DFT results

formula	space group	system	theory	result	measured
Ga3Nb12Zn	Pmmm	-	r2SCAN	E_hull 52 meV/atom; E_coh 5.63 eV per atom; DOS(EF) 1.30 per eV per atom; bare Sommerfeld coefficient 49.1 mJ/(mol K²); density 8.41 g cm⁻³	-
InTeZr	P4/nmm	-	r2SCAN	E_hull 55 meV/atom; E_coh 4.15 eV per atom; DOS(EF) 0.50 per eV per atom; bare Sommerfeld coefficient 3.51 mJ/(mol K²); density 7.59 g cm⁻³; formation energy E_f calculated with spin–orbit coupling (SOC) -0.693 eV per atom	-
HfTiZr2N	Pmmm	-	PBEsol+DMFT	electronic specific heat coefficient 12.330 mJ/(mol K²)	-
CaF2	Fm-3m	-	r²SCAN, quasi-harmonic to first order, at constant pressure, with the electrons' part, if any	Cp(300 K) from r2SCAN 67.5 J/(mol K)	heat capacity = 67.03 J/(mol K)
sodium molybdate (Na2MoO4)	Fd-3m	-	r2SCAN	phonon contribution to the entropy (T = 50 K) 9.1 J/(mol K); phonon contribution to the entropy (T = 100 K) 39.2 J/(mol K); phonon contribution to the entropy (T = 200 K) 102.9 J/(mol K); phonon contribution to the entropy (T = 298 K) 153.3 J/(mol K); phonon contribution to the entropy (T = 600 K) 258.3 J/(mol K); phonon contribution to the entropy (T = 1000 K) 342.3 J/(mol K)	standard entropy = 159 J/(mol K)
NiCr2S4	C2/m	(001) surface, 5.1 Å film	PBEsol+DMFT	electronic specific heat coefficient 27.832 mJ/(mol K²)	-
AgCuVO4	Pnma	-	r2SCAN	heat capacity at constant volume (50 K) 33.6 J/(mol K); heat capacity at constant volume (100 K) 71.4 J/(mol K); heat capacity at constant volume (200 K) 114.8 J/(mol K); heat capacity at constant volume (298 K) 136.5 J/(mol K); heat capacity at constant volume (600 K) 161.7 J/(mol K); heat capacity at constant volume (1000 K) 169.4 J/(mol K)	-
Co8HfNb3	P3m1	-	r2SCAN	E_hull 43 meV/atom; E_coh 5.40 eV per atom; DOS(EF) 0.76 per eV per atom; bare Sommerfeld coefficient 21.6 mJ/(mol K²); density 9.77 g cm⁻³; formation energy E_f calculated with spin–orbit coupling (SOC) -0.109 eV per atom	-
C3H9AlO9	R-3	-	r²SCAN+rVV10	phonon contribution to the entropy (T = 50 K) 26 J/(mol K); phonon contribution to the entropy (T = 100 K) 79 J/(mol K); phonon contribution to the entropy (T = 200 K) 183 J/(mol K); phonon contribution to the entropy (T = 298 K) 271 J/(mol K); phonon contribution to the entropy (T = 600 K) 484 J/(mol K); phonon contribution to the entropy (T = 1000 K) 691 J/(mol K)	-
GeHf2Rh	P21/m	-	r2SCAN	E_hull 73 meV/atom; E_coh 6.30 eV per atom; DOS(EF) 0.74 per eV per atom; bare Sommerfeld coefficient 6.96 mJ/(mol K²); density 12.04 g cm⁻³; formation energy E_f calculated with spin–orbit coupling (SOC) -0.794 eV per atom	-
AlGePt6	I-42m	-	r2SCAN	E_hull 10 meV/atom; E_coh 5.72 eV per atom; DOS(EF) 0.52 per eV per atom; bare Sommerfeld coefficient 9.76 mJ/(mol K²); density 17.55 g cm⁻³; formation energy E_f calculated with spin–orbit coupling (SOC) -0.487 eV per atom	-
Ir2MoTa	I4/mmm	-	r2SCAN	E_hull 55 meV/atom; E_coh 7.45 eV per atom; DOS(EF) 0.69 per eV per atom; bare Sommerfeld coefficient 6.56 mJ/(mol K²); density 17.98 g cm⁻³; formation energy E_f calculated with spin–orbit coupling (SOC) -0.495 eV per atom	-